DFT results

MEAM (force field) run on hexagonal Ti (P6/mmm) finished: softest optical mode frequency at q = 0 (negative if unstable) = 75.31 cm⁻¹
GGA-PBEsol run on hexagonal La2O2S (P-3m1), at 2 GPa finished: softest optical mode frequency at q = 0 (negative if unstable) = 108.3 cm⁻¹, mean phonon thermal conductivity κ_ph at a temperature of 300 K = 13.62 W/m-K, κ_ph(300 K) perpendicular to the c axis = 14.97 W/m-K, c-axis lattice thermal conductivity at 300 K = 10.93 W/m-K, direction-averaged lattice contribution to the thermal conductivity at 300 K with every element isotopically pure = 13.65 W/m-K [expt.: La2O2S (hexagonal, P-3m1) at ambient pressure: thermal conductivity 0.05 W/(cm K) (single crystal)]